Formula	Symmetry	Theory	Result
LaMnNi4	Cmmm	r²SCAN + spin-orbit coupling	magnetocrystalline anisotropy constant 0.54 MJ/m³; magnetocrystalline anisotropy (MCA) 0.30 meV per magnetic atom; μ₀H_a 2.1 T; magnetic hardness parameter κ 1.28; theoretical maximum energy product 83 kJ/m³; spin magnetisation 0.64 T
Mn(C4H4N2)2(SeCN)2	C2/m	r²SCAN + spin-orbit coupling	magnetocrystalline anisotropy constant 0.041 MJ/m³; magnetocrystalline anisotropy (MCA) 0.085 meV per magnetic atom
intermetallic Mg2MoNi9	No. 160	r²SCAN + spin-orbit coupling	magnetocrystalline anisotropy constant -0.024 MJ/m³; magnetocrystalline anisotropy (MCA) -0.0021 meV per magnetic atom; spin magnetisation 0.13 T
intermetallic CrIr2Zn2	No. 139	r²SCAN + spin-orbit coupling	magnetocrystalline anisotropy constant 3.05 MJ/m³; magnetocrystalline anisotropy (MCA) 1.3 meV per magnetic atom
MnFe2B4 (manganese iron boride)	No. 71	r²SCAN + spin-orbit coupling	magnetocrystalline anisotropy constant 0.70 MJ/m³; magnetocrystalline anisotropy (MCA) 0.081 meV per magnetic atom
HfNbFe2	P4/mmm	r²SCAN + spin-orbit coupling	magnetocrystalline anisotropy constant -0.44 MJ/m³
MnAgAuGa	P-4m2	r²SCAN + spin-orbit coupling	magnetocrystalline anisotropy constant -1.38 MJ/m³; magnetocrystalline anisotropy (MCA) -0.56 meV per magnetic atom
ScMg3Co8	P3m1	r²SCAN + spin-orbit coupling	magnetocrystalline anisotropy constant 0.67 MJ/m³; magnetocrystalline anisotropy (MCA) 0.084 meV per magnetic atom; μ₀H_a 1.9 T; magnetic hardness parameter κ 1.03; theoretical maximum energy product 158 kJ/m³; spin magnetisation 0.89 T
Ba3MnSn2O9 (barium manganese tin oxide)	No. 164	r²SCAN + spin-orbit coupling	magnetocrystalline anisotropy constant 0.0096 MJ/m³; magnetocrystalline anisotropy (MCA) 0.012 meV per magnetic atom
V4FeRh4	I4/mmm	r²SCAN + spin-orbit coupling	magnetocrystalline anisotropy constant -0.39 MJ/m³; magnetocrystalline anisotropy (MCA) -0.059 meV per magnetic atom; spin magnetisation 0.07 T
LiMnAlF6	P-31c	r²SCAN + spin-orbit coupling	magnetocrystalline anisotropy constant -0.17 MJ/m³; magnetocrystalline anisotropy (MCA) -0.10 meV per magnetic atom
intermetallic FePt2Sn4	No. 166	r²SCAN + spin-orbit coupling	magnetocrystalline anisotropy constant 0.48 MJ/m³; magnetocrystalline anisotropy (MCA) 0.44 meV per magnetic atom
LuFeB4 (lutetium iron boride)	No. 55	r²SCAN + spin-orbit coupling	magnetocrystalline anisotropy constant 0.88 MJ/m³; magnetocrystalline anisotropy (MCA) 0.30 meV per magnetic atom
intermetallic La2Fe7	No. 166	r²SCAN + spin-orbit coupling	magnetocrystalline anisotropy constant -1.72 MJ/m³; magnetocrystalline anisotropy (MCA) -0.23 meV per magnetic atom; spin magnetisation 1.29 T
CaFe2PN	No. 63	r²SCAN + spin-orbit coupling	magnetocrystalline anisotropy constant 1.82 MJ/m³; magnetocrystalline anisotropy (MCA) 0.38 meV per magnetic atom
Ca2AlF8	C2/m	r²SCAN + spin-orbit coupling	magnetocrystalline anisotropy constant 0.015 MJ/m³; magnetocrystalline anisotropy (MCA) 0.0063 meV per magnetic atom; spin magnetisation 0.08 T